Computed values

HSE06 predicts that La$_3$Au$_2$ intermetallic (I4/mmm, No. 139) (remark: doubtful: it relaxed to a cell whose proportions differ from the given one's by over 8%) has a volume of the unit cell (Z = 2) of 297.1 Å³. r2SCAN+rVV10 predicts that NbMo2 (Fd-3m) has a volume of the unit cell of 407.4 Å³ and a number of formula units Z of 8. PBEsol gives B1 LiBr a volume of the unit cell (Z = 4) of 158.4 Å³. PBEsol predicts that Bi$_3$SbSe$_3$Te$_3$ (Cm, No. 8) has a volume of the unit cell (Z = 2) of 604.2 Å³ and a volume per atom of 30.21 Å³. MACE-MPA-0 (machine-learned potential) gives Sr$_2$Ba$_2$P$_2$O (I4/mmm, No. 139) a volume of the unit cell (14 atoms) of 402.4 Å³. TM gives RhPt$_2$Al$_2$ intermetallic (C2/m, No. 12) a volume of the unit cell (10 atoms) of 148.9 Å³ and a volume per atom of 14.89 Å³. r²SCAN gives WPrN₃ (No. 161) a volume of the unit cell (hexagonal axes) of 384.6 Å³ and a number of formula units Z of 6. r2SCAN+rVV10 gives PdAsF$_6$Br (P1, No. 1) a volume of the unit cell of 138.2 Å³ and a number of atoms in the cell of 9. PBE predicts that UNSe (P4/nmm, No. 129) has a volume of the unit cell (6 atoms) of 102.8 Å³. WC gives rock-salt LaN (Fm-3m) a volume of the unit cell (Z = 4) of 145.5 Å³. PBE predicts that ZrHfSiGeO$_8$ (P2, No. 3) has a volume of the unit cell (12 atoms) of 146.0 Å³ and a volume per atom of 12.17 Å³. MACE-MPA-0 (machine-learned potential) gives Al₂GaInO₆ (Cm) (remark: doubtful: it relaxed to a cell whose proportions differ from the given one's by over 8%) a volume of the unit cell (20 atoms) of 219.2 Å³ and a volume per atom of 10.96 Å³. PBEsol gives barium tantalum oxide (BaTaO$_3$) (Pm$\bar{3}$m, No. 221) a volume of the unit cell (Z = 1) of 67.30 Å³. r2SCAN+rVV10 gives InSb$_2$Te (P$\bar{3}$m1, No. 164) a volume of the unit cell of 272.3 Å³ and a number of atoms in the cell of 8. MACE-MPA-0 (machine-learned potential) gives Ag$_2$Cs$_4$PAs (Amm2, No. 38) a volume of the unit cell of 584.8 Å³, a number of formula units Z of 2 and a volume per atom of 36.55 Å³. PBE predicts that VBO$_4$ (I$\bar{4}$, No. 82) has a volume of the unit cell of 183.5 Å³ and a number of formula units Z of 2. PBEsol gives Ag3Pt3Si2 (Pmmm) a volume of the unit cell (Z = 1) of 120.8 Å³ and a volume per atom of 15.10 Å³. MACE-MPA-0 (machine-learned potential) gives silver aluminum oxide (AgAlO$_2$) (P6$_3$/mmc, No. 194) a volume of the unit cell of 92.15 Å³ and a number of formula units Z of 2. r²SCAN predicts that SrLaCl5 (C2/c) has a volume of the unit cell (28 atoms) of 738.4 Å³ and a volume per atom of 26.37 Å³. r2SCAN+rVV10 gives CsNbI6 (C2/c) a volume of the unit cell (Z = 4) of 1284 Å³ and a volume per atom of 40.14 Å³. r²SCAN gives TaNbAuC (R-3m) a volume of the unit cell (hexagonal axes) of 359.3 Å³ and a number of formula units Z of 6. PBE+D3(BJ) gives MoOS (P4/nmm, No. 129) a volume of the unit cell of 80.80 Å³ and a number of atoms in the cell of 6. r²SCAN predicts that lanthanum vanadium nitride (LaVN$_3$) (P1, No. 1) has a volume of the unit cell of 128.8 Å³ and a number of formula units Z of 2. r²SCAN predicts that potassium platinum antimonide (KPtSb) (P2$_1$3, No. 198) has a volume of the unit cell (Z = 4) of 357.4 Å³. HSE06 predicts that gahnite (Al$_2$ZnO$_4$) has a volume of the unit cell of 527.5 Å³ and a number of formula units Z of 8. r²SCAN gives Mg2Hg (Pnma) a volume of the unit cell of 250.8 Å³ and a number of atoms in the cell of 12. PET-OMat-S (machine-learned potential) gives TiCrSb2 (P-3m1) a volume of the unit cell of 85.13 Å³ and a number of atoms in the cell of 4. r²SCAN gives Pt$_2$PdGa intermetallic (P4/mmm, No. 123) a volume of the unit cell of 59.31 Å³, a number of atoms in the cell of 4 and a volume per atom of 14.83 Å³. r²SCAN predicts that CdCN$_2$ (P6$_3$/mmc, No. 194) has a volume of the unit cell of 105.8 Å³ and a number of formula units Z of 2. PET-OMat-S (machine-learned potential) predicts that CdTlIr$_4$Sr$_4$Si$_2$ (I4mm, No. 107) has a volume of the unit cell (24 atoms) of 593.0 Å³. MACE-MPA-0 (machine-learned potential) predicts that Zr$_2$FeIr intermetallic (P4/mmm, No. 123) has a volume of the unit cell (Z = 1) of 69.25 Å³. HSE12 predicts that SrMgSn$_3$ intermetallic (I$\bar{4}$m2, No. 119) has a volume of the unit cell of 298.3 Å³ and a number of atoms in the cell of 10.